DFT results

CoVO$_{3}$ (space group P$\bar{1}$), 300 K; r2SCAN+U; frequency below which heat is carried (50%): 82 cm-1; frequency below which heat is carried (90%): 223 cm-1
Li2CdGeS4 (space group Pmn21), at 300 K; r²SCAN; frequency below which heat is carried (50%): 33 cm-1; frequency below which heat is carried (90%): 100 cm-1